Calculated properties

| Formula | Space group | Method | Result |
|---|---|---|---|
| SnAgHo | P63mc | r²SCAN | unit-cell volume 140.3 Å³; number of formula units Z 2 |
| WV2O8 | Cmm2 | MACE-MPA-0 (machine-learned potential) | unit-cell volume 294.1 Å³; number of formula units Z 2 |
| aluminium arsenide | P42/mnm | PET-MAD-S 1.6 (machine-learned potential) | unit-cell volume (Z = 4) 192.1 Å³; volume per atom 24.01 Å³ |
| TaSe2 | P63/mmc | optB88-vdW | unit cell volume (Z = 2) 136.8 Å³; volume per atom 22.80 Å³ |
| InZnGeAs3 | Cm | GGA-PBEsol | cell volume (12 atoms) 290.7 Å³ |
| tetragonal YNbO4 | I41/a | r²SCAN+rVV10 | unit cell volume (Z = 4) 293.5 Å³ |
| tetragonal triuranium silicide | - | PET-MAD-S 1.6 (machine-learned potential) | cell volume (16 atoms) 298.7 Å³; volume per atom 18.67 Å³ |
| AlMn6Ge | Pm-3 | r²SCAN | unit cell volume 113.5 Å³; number of formula units Z 1 |
| RuIn2O5 | C2/m | r²SCAN | unit-cell volume 404.2 Å³; number of formula units Z 4 |
| Cs4Zn4AsP3 | Imm2 | HSE06 | conventional cell volume 704.7 Å³; number of formula units Z 2; volume per atom 29.36 Å³ |
| Ti5Si | Cmmm | r²SCAN | unit cell volume 194.0 Å³; number of formula units Z 2 |
| ZnAu | R-3m | AM05 | cell volume V (hexagonal axes) 92.87 Å³; number of formula units Z 3 |
| ZnIrMg | I4mm | SCAN+rVV10 | cell volume 85.46 Å³; number of atoms in the cell 6 |
| Pb2SnGe3 | I-4m2 | GGA-PBEsol | unit cell volume 366.7 Å³; number of formula units Z 2; volume per atom 30.56 Å³ |
| GaVCGe | P3m1 | PET-OMat-S (machine-learned potential) | conventional cell volume (8 atoms) 124.3 Å³; volume per atom 15.54 Å³ |
| hafnium(IV) carbide | P63mc | GGA-PBEsol | unit-cell volume (Z = 4) 114.3 Å³ |
| Ti2SnSr3O9 | Cmmm | GGA-PBEsol | unit cell volume (30 atoms) 370.0 Å³; volume per atom 12.33 Å³ |
| SnCrGe | I4mm | r²SCAN | unit cell volume 97.34 Å³; number of atoms in the cell 6; volume per atom 16.22 Å³ |
| Ag2ICl | I-42d | r²SCAN+rVV10 | unit-cell volume (16 atoms) 479.4 Å³ |
| Mg2ErS3 | P-3m1 | r²SCAN | unit cell volume (Z = 1) 111.1 Å³; volume per atom 18.51 Å³ |
| HfCoSi | F-43m | GGA-PBEsol | volume of the unit cell 187.0 Å³; number of formula units Z 4 |
| Zn2Pt2Cr | I4mm | GGA-PBE | unit cell volume (Z = 2) 145.5 Å³ |
| InNb | P4/nmm | r²SCAN+rVV10 | unit cell volume 80.00 Å³; number of atoms in the cell 4; volume per atom 20.00 Å³ |
| ferroelectric lithium metaniobate | - | MS2 | unit-cell volume (hexagonal axes, Z = 6) 315.6 Å³; volume per atom 10.52 Å³ |